First-principles data

Within r2SCAN+rVV10, Ce6US12 [R-3] is found to have an energy above the convex hull of 34 meV/atom, a cohesive energy of 5.84 eV atom⁻¹, a total density of states (TDOS) at EF of 1.05 per eV per atom, a γ_band of 47.1 mJ/(mol K²), a mass per unit volume of 4.89 g/cc and a heat of formation with spin-orbit effects included of -2.215 eV atom⁻¹.
Ag [P6/mmm] was studied in r²SCAN, where its energy above the convex hull equals 65 meV/atom, its cohesive energy equals 2.80 eV atom⁻¹, its total density of states (TDOS) at EF equals 0.26 per eV per atom, its γ_band equals 0.60 mJ/(mol K²) and its mass per unit volume equals 10.14 g/cc. As measured, Ag (Fm-3m) has a cohesive energy of 2.97 eV per atom (sublimation energy) and a Sommerfeld coefficient of 0.65 mJ/(mol K²) (data above 1 K, low-temperature calorimetry). As measured, Ag (cubic close-packed, Fm-3m) has a density of 10.5 g/cm³.
CsCl-type PrZn was studied in r²SCAN, where its energy above the convex hull equals 0.0 meV/atom, its total density of states (TDOS) at EF equals 1.03 per eV per atom, its γ_band equals 4.86 mJ/(mol K²) and its mass per unit volume equals 6.76 g/cc.
Within PBEsol+DMFT, MnCo5 [P-62m] is found to have an electronic specific-heat coefficient γ of 48.840 mJ/(mol K²).